ScCoH6 [F-43m, no. 216] by r2SCAN, harmonic → ratio of the lowest phonon gap's upper edge to its lower (1 if there is no gap) by r2SCAN 1.06, zero-point energy by r2SCAN 173.9 meV per atom, vibrational entropy at 298 K by r2SCAN 73.6 J/(mol K), harmonic heat capacity at 298 K by r2SCAN 81.6 J/(mol K)
cubic Laves phase CuBe2 by r2SCAN, harmonic → ratio of the lowest phonon gap's upper edge to its lower (1 if there is no gap) by r2SCAN 1.44, zero-point energy by r2SCAN 75.3 meV per atom, vibrational entropy at 298 K by r2SCAN 49.8 J/(mol K)
Ti(SCN)2Cl2 [P-1, no. 2] by r2SCAN+D4, harmonic → ratio of the lowest phonon gap's upper edge to its lower (1 if there is no gap) by r2SCAN 1.12, zero-point energy by r2SCAN 77.3 meV per atom, vibrational entropy at 298 K by r2SCAN 242.1 J/(mol K)
Pt5SnP [P4/mmm, no. 123] by r2SCAN, harmonic → ratio of the lowest phonon gap's upper edge to its lower (1 if there is no gap) by r2SCAN 1.34, zero-point energy by r2SCAN 24.2 meV per atom, vibrational entropy at 298 K by r2SCAN 290.5 J/(mol K)
Ac2ThO4I2 [I4/mmm, no. 139] by r2SCAN+rVV10, harmonic → ratio of the lowest phonon gap's upper edge to its lower (1 if there is no gap) by r2SCAN 1, zero-point energy by r2SCAN 40.7 meV per atom, vibrational entropy at 298 K by r2SCAN 286.2 J/(mol K)
AlMoO4 [C2/m] by r2SCAN+D4, harmonic → ratio of the lowest phonon gap's upper edge to its lower (1 if there is no gap) by r2SCAN 1, zero-point energy by r2SCAN 83.6 meV per atom, vibrational entropy at 298 K by r2SCAN 79.2 J/(mol K), harmonic heat capacity at 298 K by r2SCAN 102.0 J/(mol K)
LiAlBr4 [Cmcm] by r2SCAN, harmonic → ratio of the lowest phonon gap's upper edge to its lower (1 if there is no gap) by r2SCAN 1.21, zero-point energy by r2SCAN 28.0 meV per atom, vibrational entropy at 298 K by r2SCAN 249.0 J/(mol K), harmonic heat capacity at 298 K by r2SCAN 139.8 J/(mol K)
BeCrO4 [I-4, no. 82], element: O by r2SCAN, harmonic → ratio of the lowest phonon gap's upper edge to its lower (1 if there is no gap) by r2SCAN 1.05, zero-point energy by r2SCAN 91.0 meV per atom, vibrational entropy at 298 K by r2SCAN 102.0 J/(mol K), mean frequency of O's vibrations by r2SCAN 465 cm⁻¹, mean force constant of O by r2SCAN 308 N/m
Rb2PdP2 [Cmcm, no. 63], element: Rb by r2SCAN+rVV10, harmonic → ratio of the lowest phonon gap's upper edge to its lower (1 if there is no gap) by r2SCAN 1.44, zero-point energy by r2SCAN 28.1 meV per atom, vibrational entropy at 298 K by r2SCAN 202.0 J/(mol K), mean frequency of Rb's vibrations by r2SCAN 73 cm⁻¹, mean force constant of Rb by r2SCAN 30 N/m, root-mean-square displacement of Rb along one axis at 0 K by r2SCAN 0.0554 Å
ZnAl2S4 [I-4] by r2SCAN, harmonic → ratio of the lowest phonon gap's upper edge to its lower (1 if there is no gap) by r2SCAN 1.13, zero-point energy by r2SCAN 49.9 meV per atom, vibrational entropy at 298 K by r2SCAN 171.5 J/(mol K)
MgPuO4 [Cmmm] by harmonic phonons (r2SCAN, with PBE+U's Born charges) → ratio of the lowest phonon gap's upper edge to its lower (1 if there is no gap) by r2SCAN 1, top of the phonon spectrum by r2SCAN 771 cm⁻¹, lowest optical phonon at Γ (negative if imaginary) by r2SCAN 119 cm⁻¹, harmonic heat capacity at 298 K by r2SCAN 117.6 J/(mol K)
Y3Cu3Sb4 [I-43d, no. 220], element: Sb by r2SCAN, harmonic → ratio of the lowest phonon gap's upper edge to its lower (1 if there is no gap) by r2SCAN 1, zero-point energy by r2SCAN 24.8 meV per atom, vibrational entropy at 298 K by r2SCAN 379 J/(mol K), mean frequency of Sb's vibrations by r2SCAN 124 cm⁻¹, mean force constant of Sb by r2SCAN 121 N/m, root-mean-square displacement of Sb along one axis at 0 K by r2SCAN 0.0354 Å